Computed values

LiCuZn [No. 74] by PBEsol -> volume of the conventional unit cell 168.4 Å³, number of formula units Z 4, volume per atom 14.03 Å³
zinc-blende InP [No. 216] by PBEsol -> volume of the conventional unit cell (8 atoms) 203.4 Å³
Sr2Ni4GeSi [P-3m1] by PBEsol -> volume of the conventional unit cell 146.3 Å³, number of formula units Z 1
SrWO4 [No. 180] by r²SCAN -> volume of the conventional unit cell (18 atoms) 366.8 Å³, volume per atom 20.38 Å³
Cs4Rb2Fe2O5 [C2/m] by PBE+U -> volume of the conventional unit cell 666.9 Å³, number of formula units Z 2, volume per atom 25.65 Å³
Li2Mn2O5 [No. 5] by r2SCAN+U -> volume of the conventional unit cell 330.5 Å³, number of formula units Z 4
ScZn2Ge2 [No. 139] by r²SCAN -> volume of the conventional unit cell (10 atoms) 175.2 Å³
Ta2CrFe3 [No. 166] by PBEsol -> volume of the conventional unit cell (hexagonal axes) 228.1 Å³, number of atoms in the cell 18, volume per atom 12.67 Å³
TaSb [No. 194] by PBE -> volume of the conventional unit cell (4 atoms) 92.30 Å³
NaCu2 [No. 227] by optB88-vdW -> volume of the conventional unit cell (Z = 8) 372.2 Å³
Ca4Mg2Co3Rh [No. 5] by MACE-MPA-0 (machine-learned potential) -> volume of the conventional unit cell 436.6 Å³, number of atoms in the cell 20, volume per atom 21.83 Å³
Pt3In [No. 65] by r²SCAN -> volume of the conventional unit cell 130.5 Å³, number of formula units Z 2